Simulation summary

Within r2SCAN, Sr5AgO6 (C2/m) is found to have a unit cell volume (24 atoms) of 396.6 Å³ and a volume per atom of 16.53 Å³.

Within r2SCAN, L21 Ni2MnGa is found to have a unit cell volume (Z = 4) of 192.0 Å³.

Hg4SSeTe2 (C2) was studied in PET-OMat-S+D3(BJ) (machine-learned potential), where its unit cell volume equals 499.8 Å³, its number of atoms in the cell equals 16 and its volume per atom equals 31.24 Å³.

ZnBeCr4S8 (F-43m) was studied in r2SCAN, where its unit cell volume equals 952.6 Å³ and its number of atoms in the cell equals 56.

CsAcTe2 (Cmcm) was studied in PBEsol, where its unit cell volume equals 709.1 Å³ and its number of formula units Z equals 4.

Within PBEsol, CdGa4As4S (R3m) is found to have a unit cell volume (hexagonal axes) of 691.6 Å³ and a number of formula units Z of 3.

Within r2SCAN, EuCuGa3 (I4mm) (remark: not the ground state) is found to have a unit cell volume of 187.4 Å³ and a number of atoms in the cell of 10.

Within r2SCAN, Ba2LaC10O3 (P21/c) is found to have a unit cell volume (64 atoms) of 916.5 Å³ and a volume per atom of 14.32 Å³.

spinel CdRh2O4 was studied in r2SCAN, where its unit cell volume equals 685.0 Å³ and its number of atoms in the cell equals 56.

Within HSEsol, orthoferrite SmFeO3 is found to have a unit cell volume of 226.2 Å³ and a number of atoms in the cell of 20.

FeOs (Pm-3m) was studied in r2SCAN, where its unit cell volume equals 25.88 Å³ and its number of formula units Z equals 1.

Sc2InAlGa2N6 (Pm) was studied in PBEsol, where its unit cell volume (Z = 1) equals 124.3 Å³ and its volume per atom equals 10.35 Å³.

Co5Ti6 (Immm) was studied in PET-OMat-S (machine-learned potential), where its unit cell volume (22 atoms) equals 305.4 Å³ and its volume per atom equals 13.88 Å³.

Within PBE, Fe2Pt3Mn3 (P-4m2) (remark: not the ground state) is found to have a unit cell volume (8 atoms) of 114.0 Å³.

Within LDA, NaC (sodium carbide) (Immm) is found to have a unit cell volume (Z = 4) of 131.5 Å³.

ZrPd2Mg (P63/mmc) was studied in PET-OMAD-S (machine-learned potential), where its unit cell volume (Z = 2) equals 140.1 Å³.

Within PBEsol, Nb2MoRu (P4/mmm) is found to have a unit cell volume (4 atoms) of 63.51 Å³ and a volume per atom of 15.88 Å³.

Within r2SCAN, CsCl-type PdAl is found to have a unit cell volume of 28.43 Å³ and a number of formula units Z of 1.

Within r2SCAN, SrIn6Sn2 (P4/mmm) is found to have a unit cell volume (9 atoms) of 258.9 Å³.

Within r2SCAN, D03 Fe3Ni is found to have a unit cell volume of 185.6 Å³ and a number of formula units Z of 4.

Within PBE, TaMo2B6 (P6/mmm) is found to have a unit cell volume of 80.64 Å³, a number of atoms in the cell of 9 and a volume per atom of 8.960 Å³.

Al2AsP (R-3m) was studied in MACE-MPA-0 (machine-learned potential), where its unit cell volume (hexagonal axes) equals 206.5 Å³ and its number of formula units Z equals 3.

YBiO2Br2 (P21/m) was studied in PBEsol, where its unit cell volume equals 250.4 Å³ and its number of atoms in the cell equals 12.

Within r2SCAN, YAgPb (P-62m) is found to have a unit cell volume (9 atoms) of 221.4 Å³ and a volume per atom of 24.60 Å³.